compound  space group  case  method  remark  result
PdS2O6F2  P-3  -  r²SCAN+rVV10  -  electron mass m* in the basal (ab) plane 27 m₀
HgFeRh4Al2  P4/mmm  -  optB88-vdW  -  net spin moment 0.55 μB per atom
VPtS₃Te  P3m1  -  DFT-LDA  doubtful: it includes the strain energy of another functional's geometry  ΔEf -0.57 eV atom⁻¹
EuAg₄Sb₂  R-3m  -  r²SCAN  -  wavelength of the reflectance dip 430 nm; R at the reflectance dip 43 %
CrIr₂Rh  P4/mmm  -  PET-OMat-S (machine-learned potential)  -  ΔEf -0.19 eV atom⁻¹
CaLaAg  I4mm  -  GGA-PBEsol  without LO-TO splitting  highest-frequency Γ mode without LO–TO splitting 155 cm⁻¹
Ru2TeSe3  Pm  -  r²SCAN+rVV10  -  ΔEf -0.37 eV atom⁻¹
CoPt5  P-62m  -  EAM (force field)  -  min. optical phonon freq. at Γ (imag. as negative) 77.75 cm⁻¹
ThSnS₃  P2₁/m  -  MS1  -  ΔEf -1.33 eV atom⁻¹
Ag₂ZnGa  Fmmm  -  r²SCAN  -  cell volume per atom 16.2 Å3/atom
Co3Ni  P63/mmc  (0001) surface  r²SCAN  -  E_surf 2.35 J/m2
La2FeCoGe2C  Cm  -  r²SCAN  -  ΔEf -0.55 eV atom⁻¹
Al₃AsSe₃  Cm  -  an optimally tuned hybrid (PBE-based, with a spin-orbit correction)  -  excess of the minimum direct energy gap over Eg as predicted by the optimally tuned hybrid 0.00 eV
As₂Te₃ (100) (C2/m)/AsS₂ (100) (P2₁) interface  -  -  r²SCAN+rVV10  -  separation work 0.31 J/m2; closest atomic contact across the interface 3.36 Å; interface dipole Δ -0.12 eV
Sc₂Mg₃Ga₂B₈  P-3m1  -  r²SCAN  -  net spin moment 0.00 μB per atom
La5Zn2Al  I4/mcm  -  r²SCAN  -  lanthanum 5d occupation number per atom 2.4; centre of gravity of the occupied La 5d states with respect to the Fermi energy -1.23 eV; lanthanum 4f occupation number per atom 0.1; centre of gravity of the occupied La 4f states with respect to the Fermi energy -0.73 eV; zinc 3d occupation number per atom 9.9; centre of gravity of the occupied Zn 3d states with respect to the Fermi energy -7.12 eV